DFT results

Be<sub>2</sub>Zn<sub>5</sub>S<sub>7</sub> [R3m] | PET-OMAD-S (machine-learned potential) | VRH shear modulus G 37.81 GPa | VRH Young's modulus 97.93 GPa | elastic stiffness c11 129.2 GPa | elastic stiffness c12 56.59 GPa | elastic stiffness c13 46.17 GPa | elastic stiffness c33 162.5 GPa
Li<sub>3</sub>V<sub>5</sub>O<sub>10</sub> [P-1] | r2SCAN+U | energy separation to the next valence band of the same spin 0.00 eV